r2SCAN meta-GGA run on Fe5Al2Si [I4/mmm], (100) surface, ending in Fe5Al2Si over Fe5Al2Si finished: mean in-plane tensile surface stress = 1.7 N/m